Simulation summary

monoclinic copper neptunium selenide (CuNpSe2) (space group #14) was studied in r²SCAN, where its valence band edge splitting ΔE_v between spin channels equals 0.52 eV and its energy separation between the spin-up and spin-down conduction band minima equals 0.28 eV.